Calculated properties

Mg₆PtZn [I4/mmm, no. 139] / r2SCAN / real permittivity ε′ at 633 nm: -27 / ε″(633 nm): 18
Y2Ni2Zn [C2/c] / r2SCAN / real permittivity ε′ at 633 nm: -4.2 / ε″(633 nm): 19
Ca₂YPt₂ [P4/mbm, no. 127] / r2SCAN / real permittivity ε′ at 633 nm: -2.0 / ε″(633 nm): 17
Ca₂Mg₅As₃N₂ [I4/mmm, no. 139] / r2SCAN / real permittivity ε′ at 633 nm: 4.7 / ε″(633 nm): 0.74
K₃Ag₂CdCl₉ [P3̄m1, no. 164] / r²SCAN+rVV10 / real permittivity ε′ at 633 nm: 0.03 / ε″(633 nm): 0.54
MgRu₄Sn₆ [I4̄2m, no. 121] / r2SCAN / real permittivity ε′ at 633 nm: 11 / ε″(633 nm): 12
Mg3Cd [P63/mmc] / r2SCAN / real permittivity ε′ at 633 nm: -33 / ε″(633 nm): 21
Ca₃Al₂Si₂ [Immm, no. 71] / r2SCAN / real permittivity ε′ at 633 nm: 11 / ε″(633 nm): 16
shandite-type Co₃Sn₂S₂ / r2SCAN / real permittivity ε′ at 633 nm: 9.9 / ε″(633 nm): 15
Co2TiSi [Fm-3m] / r2SCAN / real permittivity ε′ at 633 nm: 21 / ε″(633 nm): 7.1
La2Pt3AgGe4 [P-4m2] / r2SCAN / real permittivity ε′ at 633 nm: -0.81 / ε″(633 nm): 12
BaCdSb₂ [I4/mmm, no. 139] / r²SCAN+rVV10 / real permittivity ε′ at 633 nm: 8.7 / ε″(633 nm): 4.8
Pd₈Cu [I4/mmm, no. 139] / r2SCAN / real permittivity ε′ at 633 nm: -17 / ε″(633 nm): 19
SrAg₂Zn₂ [I4/mmm, no. 139] / r2SCAN / real permittivity ε′ at 633 nm: -18 / ε″(633 nm): 12
Hf₃Zr₂Pt₃ [P6₃/mcm, no. 193] / r2SCAN / real permittivity ε′ at 633 nm: 2.7 / ε″(633 nm): 22
In₂RhS₄ [Imma, no. 74] / r2SCAN / real permittivity ε′ at 633 nm: 6.8 / ε″(633 nm): 3.4
Ca6LaTe8 [Fm-3m] / r²SCAN+rVV10 / real permittivity ε′ at 633 nm: 5.8 / ε″(633 nm): 0.05
Pd₈AuSb₂ [C2/m, no. 12] / r2SCAN / real permittivity ε′ at 633 nm: -5.8 / ε″(633 nm): 17
NbGa2Al [I4/mmm] / r2SCAN / real permittivity ε′ at 633 nm: 17 / ε″(633 nm): 21
ZrI3 [P63/mcm] / r²SCAN+rVV10 / real permittivity ε′ at 633 nm: 5.3 / ε″(633 nm): 0.20
La₂Pt₆GeB [I4mm, no. 107] / r2SCAN / real permittivity ε′ at 633 nm: -4.9 / ε″(633 nm): 22
MgNiGe [Pnma, no. 62] / r2SCAN / real permittivity ε′ at 633 nm: -6.1 / ε″(633 nm): 15
Hf₅NbRu₆ [Immm, no. 71] / r2SCAN / real permittivity ε′ at 633 nm: 9.6 / ε″(633 nm): 25
HfCr2 [Fd-3m] / r2SCAN / real permittivity ε′ at 633 nm: 2.9 / ε″(633 nm): 30
RhInSn₃ [C2/m, no. 12] / r2SCAN / real permittivity ε′ at 633 nm: -6.1 / ε″(633 nm): 37
Tm₃Mg₂Al₂ [Cmmm, no. 65] / r2SCAN / real permittivity ε′ at 633 nm: -3.0 / ε″(633 nm): 17
BaLa₄In₅ [P4/mmm, no. 123] / r2SCAN / real permittivity ε′ at 633 nm: -4.4 / ε″(633 nm): 22
Sr₂Cu₃GaSn₄ [P4̄m2, no. 115] / r2SCAN / real permittivity ε′ at 633 nm: 1.9 / ε″(633 nm): 17
TiNbRu2 [P4/mmm] / r2SCAN / real permittivity ε′ at 633 nm: 16 / ε″(633 nm): 31
Sr₂Cu₃Si [Pmm2, no. 25] / r2SCAN / real permittivity ε′ at 633 nm: -6.3 / ε″(633 nm): 12
Mg₂Rh₃Bi [P3̄m1, no. 164] / r2SCAN / real permittivity ε′ at 633 nm: 3.1 / ε″(633 nm): 23
Cu2ZnAl [Pmm2] / r2SCAN / real permittivity ε′ at 633 nm: 4.6 / ε″(633 nm): 13